| Crystal | Space group | Functional | Density of states at the Fermi energy [per eV per atom] |
|---|---|---|---|
| CTe5Y5 | C2/m | r²SCAN+rVV10 | 0.26 |
| Al10CaIr2 | Cmcm | DFT-r2SCAN | 0.15 |
| Co2GeP | P21/c | DFT-r2SCAN | 0.17 |
| BaRh2As2 | C2/c | DFT-r2SCAN | 0.44 |
| CuGe4Rh3Y2 | P-4m2 | DFT-r2SCAN | 0.55 |
| AlC2Cr4Ga | P-6m2 | DFT-r2SCAN | 0.46 |
| PdSc3Si2 | Pnma | DFT-r2SCAN | 0.48 |
| Al2C2NTi5 | R-3m | DFT-r2SCAN | 0.41 |
| C3ScW2Y | Cm | DFT-r2SCAN | 0.24 |
| Ca4Pt2Zn3 | C2/m | DFT-r2SCAN | 0.47 |
| Ba2Ga4Ge3In | P-4m2 | DFT-r2SCAN | 0.25 |
| Mg2Sc | C2/m | DFT-r2SCAN | 0.60 |